First-principles data

[HSE06] TaZr2Ru4Ge2Si2 (space group Immm, no. 71): conventional cell volume = 340.9 Å³, number of atoms in the cell = 22
[r2SCAN+rVV10] Na2SnGeP2 (space group Pmc2_1, no. 26): conventional cell volume = 278.2 Å³, number of formula units Z = 2
[HSE06+D3] SrCu2SiTe4 (space group I-42m, no. 121): conventional cell volume = 428.2 Å³, number of atoms in the cell = 16
[r2SCAN+D3(BJ)] LuScH2Br4 (space group P-6m2, no. 187): conventional cell volume (Z = 1) = 161.0 Å³, volume per atom = 20.13 Å³
[vdW-DF2] Li2PdIn (space group F-43m): conventional cell volume (16 atoms) = 288.5 Å³
[r2SCAN] Li2Ag4As2TeS7 (space group Pm, no. 6): conventional cell volume = 366.6 Å³, number of formula units Z = 1, volume per atom = 22.91 Å³
[PBEsol] SrBi (space group Cmcm, no. 63): conventional cell volume (8 atoms) = 286.2 Å³
[r2SCAN+rVV10] Ag3(BF4)Te (space group P-43m, no. 215): conventional cell volume = 159.9 Å³, number of formula units Z = 1, volume per atom = 17.77 Å³
[r2SCAN] Gd2LuH3S3 (space group P-6m2, no. 187): conventional cell volume = 136.3 Å³, number of formula units Z = 1
[r2SCAN+rVV10] LiMgRhSn (space group F-43m, no. 216): conventional cell volume = 256.3 Å³, number of formula units Z = 4
[r2SCAN] Lu3TaO7 (space group P-1, no. 2): conventional cell volume (Z = 2) = 279.4 Å³
[r2SCAN+rVV10] HgCdGeSe4 (space group I-4): conventional cell volume = 369.9 Å³, number of formula units Z = 2, volume per atom = 26.42 Å³
[r2SCAN] Th3Pt3Sb4 (space group I-43d, no. 220): conventional cell volume (Z = 4) = 980.0 Å³
[r2SCAN+rVV10] elpasolite cesium lithium lanthanum chloride: conventional cell volume = 1197 Å³, number of atoms in the cell = 40
[PET-OMat-S (machine-learned potential)] B2NAs (space group P-4m2, no. 115): conventional cell volume = 38.96 Å³, number of formula units Z = 1
[CHGNet 0.3.0 (machine-learned potential)] SrCo2O3 (space group Cmmm, no. 65) (remark: doubtful: it relaxed to a cell whose proportions differ from the given one's by over 8%): conventional cell volume (Z = 2) = 165.7 Å³